Simulation summary

Q: What does r²SCAN give for La2SiO5 (space group No. 14) (at 600 kelvin)?
A: The κ_L,a is 1.8 W m⁻¹ K⁻¹, the LTC along the b-axis is 1.7 W m⁻¹ K⁻¹ and the lattice part of the thermal conductivity along c is 2.0 W m⁻¹ K⁻¹.

Task: estimate the GGA-PBEsol result for NbW2Mo9 (space group No. 71).
Answer: lowest optical-branch frequency at the BZ center (negative for an imaginary mode) 137.7 cm^-1

Task: estimate the r²SCAN+rVV10 result for Sb2XeF14 (space group No. 2).
Answer: mean Sb Bader volume 8.3 Å³, mean Xe Bader volume 19.2 Å³ and mean F Bader volume 14.8 Å³

Q: What does DFT-LDA give for the (310) surface plane of Mo5Cr4 (space group No. 139) (non-spin-polarized)?
A: The work function φ is 4.19 eV.

Q: What does PET-OMat-S (machine-learned potential) give for a neutral vacant N site (Va_N) (site 3 of 8) in Sc4InGa3N8 (space group No. 156) (48-atom simulation cell, with respect to the elemental phases)?
A: The energy of formation is 3.74 eV.

Task: estimate the r²SCAN result for WCo2B4 (space group No. 71).
Answer: shear modulus G 202 GPa, modulus of elasticity in tension 504 GPa, transverse contraction ratio 0.25, mass density 10.1 g cm⁻³, modulus of hydrostatic compression 333 GPa and universal anisotropy index A^U 0.03

Q: What does r²SCAN give for Mg3Pt3In2 (space group No. 193)?
A: The optical absorption per unit volume of a small spherical particle in water between 400 and 700 nm is 24 μm²/μm³ and the optical absorption per unit volume of a small spherical particle in water between 700 and 1350 nm is 2.7 μm²/μm³.

Task: estimate the BEEF-vdW result for NiPdZn2As2 (space group No. 115) (under uniaxial strain of -1.5% in the [100] direction).
Answer: mean density of states in a window of roughly ±0.2 eV centred on E_F 0.368 states/eV per atom, total energy per atom referenced to zero strain 0.461 meV per atom and uniaxial normal stress (compression negative) -0.766 GPa